Computed values

## zinc-blende ZnS in F$\bar{4}$3m, no. 216
r2SCAN results
orientationally averaged static dielectric constant ε(0): 8.7
average polar optical phonon energy ħω_po: 42 meV
mean phonon frequency: 26 meV
measured: static permittivity 8.1 (zincblende)